Zn3Cu3S5Se (P1) | r2SCAN | volume per atom: 18.9 Å^3/atom
Hg3GeSe4 (C2) | SevenNet-l3i5+D3(BJ) (machine-learned potential) | volume per atom: 26.8 Å^3/atom
Ta2WO8 (Cm, monoclinic), +0.75% biaxial strain in the (001) plane | PBEsol | volume per atom: 14.0 Å^3/atom
YMnAl3 (Pnma, orthorhombic) | r2SCAN | volume per atom: 18.7 Å^3/atom